Computed values

| crystal | symmetry | method | remark | result |
|---|---|---|---|---|
| CaBePF | P4/nmm | r²SCAN shifted to the HSE06 gap | - | calculated onset above band gap 0.80 eV; onset of direct absorption at 10 per μm 3.35 eV; direct absorption at 589 nm 0.017 per μm; efficiency of an ideal solar cell 0.5 μm thick by direct absorption 7.1 % |
| Na4 S8 Zr3 | R-3m, No. 166 | r²SCAN shifted to the HSE06 gap | - | calculated onset above band gap 0.02 eV; onset of direct absorption at 10 per μm 3.02 eV; direct absorption at 589 nm 1.5 per μm; efficiency of an ideal solar cell 0.5 μm thick by direct absorption 20.4 % |
| Br2 Gd1 S2 | P-1, No. 2 | r²SCAN+rVV10 shifted to the HSE06 gap | - | calculated onset above band gap 0.05 eV; onset of direct absorption at 10 per μm 3.23 eV; direct absorption at 589 nm 0.00 per μm; efficiency of an ideal solar cell 0.5 μm thick by direct absorption 8.2 % |
| Ag2 O2 Pd1 | Immm, No. 71 | r²SCAN shifted to the HSE06 gap | - | calculated onset above band gap 1.30 eV; onset of direct absorption at 10 per μm 2.70 eV; direct absorption at 589 nm 0.00 per μm; efficiency of an ideal solar cell 0.5 μm thick by direct absorption 5.4 % |
| MoCl5 (molybdenum pentachloride) | P-1, No. 2 | r²SCAN+U+rVV10 shifted to the HSE06 gap | - | calculated onset above band gap 0.13 eV; onset of direct absorption at 10 per μm 2.23 eV; direct absorption at 589 nm 3.7 per μm; efficiency of an ideal solar cell 0.5 μm thick by direct absorption 29.6 % |
| beta-molybdenum disilicide | - | r²SCAN shifted to the HSE06 gap | - | calculated onset above band gap 0.72 eV; onset of direct absorption at 10 per μm 1.65 eV; direct absorption at 589 nm 32 per μm; efficiency of an ideal solar cell 0.5 μm thick by direct absorption 9.1 % |
| Ba4 Br1 P1 Se2 | P2/m, No. 10 | r²SCAN+rVV10 shifted to the HSE06 gap | - | calculated onset above band gap 0.18 eV; onset of direct absorption at 10 per μm 2.55 eV; direct absorption at 589 nm 7.3 per μm; efficiency of an ideal solar cell 0.5 μm thick by direct absorption 28.4 % |
| CaYAgSe2S | Cmcm | r²SCAN shifted to the HSE06 gap | - | calculated onset above band gap 0.48 eV; onset of direct absorption at 10 per μm 3.36 eV; direct absorption at 589 nm 0.00 per μm; efficiency of an ideal solar cell 0.5 μm thick by direct absorption 7.3 % |
| Ag2 Gd1 Se4 Y1 | Cmm2, No. 35 | r²SCAN shifted to the HSE06 gap | - | calculated onset above band gap 0.51 eV; onset of direct absorption at 10 per μm 2.83 eV; direct absorption at 589 nm 0.0069 per μm; efficiency of an ideal solar cell 0.5 μm thick by direct absorption 11.6 % |
| Cr1 O8 P2 | C2/c, No. 15 | r²SCAN shifted to the HSE06 gap | - | calculated onset above band gap 0.09 eV; onset of direct absorption at 10 per μm 2.01 eV; efficiency of an ideal solar cell 0.5 μm thick by direct absorption 21.4 % |
| AuSiAs | R3m | r²SCAN shifted to the HSE06 gap | - | calculated onset above band gap 0.63 eV; onset of direct absorption at 10 per μm 2.29 eV; direct absorption at 589 nm 6.4 per μm; efficiency of an ideal solar cell 0.5 μm thick by direct absorption 14.2 % |
| Ca1 Pb1 Sr1 | Pnma, No. 62 | r²SCAN shifted to the HSE06 gap + spin-orbit coupling | - | calculated onset above band gap 0.28 eV; onset of direct absorption at 10 per μm 1.24 eV; direct absorption at 589 nm 58 per μm; efficiency of an ideal solar cell 0.5 μm thick by direct absorption 10.8 % |
| Ba3 Ca1 O6 Rh1 | R-3c, No. 167 | r²SCAN shifted to the HSE06 gap | - | calculated onset above band gap 0.14 eV; onset of direct absorption at 10 per μm 1.75 eV; direct absorption at 589 nm 1.2 per μm; efficiency of an ideal solar cell 0.5 μm thick by direct absorption 18.4 % |
| Ba1 O6 Ru2 | P-31m, No. 162 | r²SCAN shifted to the HSE06 gap | - | calculated onset above band gap 0.17 eV; onset of direct absorption at 10 per μm 2.74 eV; direct absorption at 589 nm 0.00 per μm; efficiency of an ideal solar cell 0.5 μm thick by direct absorption 13.7 % |
| Au1 H2 Na1 | R-3m, No. 166 | r²SCAN shifted to the HSE06 gap | - | calculated onset above band gap 0.12 eV; onset of direct absorption at 10 per μm 2.78 eV; direct absorption at 589 nm 0.00 per μm; efficiency of an ideal solar cell 0.5 μm thick by direct absorption 7.6 % |
| C8H4N4S2 | P21/c, No. 14 | r²SCAN+rVV10 shifted to the HSE06 gap | - | calculated onset above band gap 0.23 eV; onset of direct absorption at 10 per μm 3.23 eV; direct absorption at 589 nm 0.00 per μm; efficiency of an ideal solar cell 0.5 μm thick by direct absorption 5.6 % |
| Ag2 Cs1 F6 | R-3, No. 148 | r²SCAN shifted to the HSE06 gap | - | calculated onset above band gap 0.01 eV; onset of direct absorption at 10 per μm 1.29 eV; efficiency of an ideal solar cell 0.5 μm thick by direct absorption 26.7 % |
| Ba2 Ca1 Te3 | Fddd, No. 70 | r²SCAN+rVV10 shifted to the HSE06 gap | - | calculated onset above band gap 0.51 eV; onset of direct absorption at 10 per μm 2.94 eV; direct absorption at 589 nm 0.00 per μm; efficiency of an ideal solar cell 0.5 μm thick by direct absorption 6.7 % |
| K4PuO5 | P-1 | r²SCAN shifted to the HSE06 gap | - | calculated onset above band gap 0.03 eV; onset of direct absorption at 10 per μm 2.40 eV; direct absorption at 589 nm 0.00 per μm; efficiency of an ideal solar cell 0.5 μm thick by direct absorption 10.8 % |
| K3 Pm3 S8 Zr1 | R-3m, No. 166 | r²SCAN+rVV10 shifted to the HSE06 gap | 4f levels left out | calculated onset above band gap 0.39 eV; onset of direct absorption at 10 per μm 3.49 eV; direct absorption at 589 nm 0.00 per μm; efficiency of an ideal solar cell 0.5 μm thick by direct absorption 3.6 % |
| Cu1 S3 Sr1 Y1 | Pnma, No. 62 | r²SCAN shifted to the HSE06 gap | - | calculated onset above band gap 0.62 eV; onset of direct absorption at 10 per μm 3.94 eV; direct absorption at 589 nm 0.00 per μm; efficiency of an ideal solar cell 0.5 μm thick by direct absorption 5.7 % |
| Bi1 Na4 Pu3 S8 | R-3m, No. 166 | r²SCAN shifted to the HSE06 gap | - | calculated onset above band gap 0.05 eV; onset of direct absorption at 10 per μm 3.01 eV; direct absorption at 589 nm 0.00 per μm; efficiency of an ideal solar cell 0.5 μm thick by direct absorption 9.3 % |
| Br1 Cl1 Ge1 Pr2 | P3m1, No. 156 | r²SCAN+rVV10 shifted to the HSE06 gap | 4f levels left out | calculated onset above band gap 0.32 eV; onset of direct absorption at 10 per μm 0.85 eV; efficiency of an ideal solar cell 0.5 μm thick by direct absorption 10.0 % |
| LaMoO4 | I41/a | r²SCAN+U shifted to the HSE06 gap | - | calculated onset above band gap 0.14 eV; onset of direct absorption at 10 per μm 4.48 eV; direct absorption at 589 nm 2.5 per μm; efficiency of an ideal solar cell 0.5 μm thick by direct absorption 18.2 % |
| ordered Na1.5Li0.5PaS3 | C2/m, No. 12 | r²SCAN shifted to the HSE06 gap | - | calculated onset above band gap 0.00 eV; onset of direct absorption at 10 per μm 4.65 eV; direct absorption at 589 nm 0.00 per μm; efficiency of an ideal solar cell 0.5 μm thick by direct absorption 14.5 % |
| At1 Mg1 Na1 Ni1 O6 | P312, No. 149 | r²SCAN+U shifted to the HSE06 gap | - | calculated onset above band gap 0.50 eV; onset of direct absorption at 10 per μm 2.92 eV; direct absorption at 589 nm 0.00 per μm; efficiency of an ideal solar cell 0.5 μm thick by direct absorption 7.3 % |
| Ge1 Li1 Se2 | P-1, No. 2 | r²SCAN shifted to the HSE06 gap | - | calculated onset above band gap 0.32 eV; onset of direct absorption at 10 per μm 2.87 eV; direct absorption at 589 nm 0.00 per μm; efficiency of an ideal solar cell 0.5 μm thick by direct absorption 15.0 % |
| Na2Ca3PaS6 | C2/m | r²SCAN shifted to the HSE06 gap | - | calculated onset above band gap 0.15 eV; onset of direct absorption at 10 per μm 4.77 eV; direct absorption at 589 nm 0.00 per μm; efficiency of an ideal solar cell 0.5 μm thick by direct absorption 10.2 % |
| Ir1 O6 Sn1 Sr1 | P-31c, No. 163 | r²SCAN shifted to the HSE06 gap | - | calculated onset above band gap 0.19 eV; onset of direct absorption at 10 per μm 2.33 eV; direct absorption at 589 nm 2.6 per μm; efficiency of an ideal solar cell 0.5 μm thick by direct absorption 19.3 % |
| Cs2PtSb2 | Cmcm | r²SCAN+rVV10 shifted to the HSE06 gap | - | calculated onset above band gap 0.21 eV; onset of direct absorption at 10 per μm 1.52 eV; direct absorption at 589 nm 34 per μm; efficiency of an ideal solar cell 0.5 μm thick by direct absorption 26.9 % |
| Ag2 Pb1 S4 Si1 | I222, No. 23 | r²SCAN shifted to the HSE06 gap | - | calculated onset above band gap 0.45 eV; onset of direct absorption at 10 per μm 3.10 eV; direct absorption at 589 nm 2.6 per μm; efficiency of an ideal solar cell 0.5 μm thick by direct absorption 19.0 % |
| Br6 K2 Pb1 Sn1 | R3, No. 146 | r²SCAN+rVV10 shifted to the HSE06 gap | - | calculated onset above band gap 0.02 eV; onset of direct absorption at 10 per μm 3.13 eV; direct absorption at 589 nm 0.00 per μm; efficiency of an ideal solar cell 0.5 μm thick by direct absorption 9.6 % |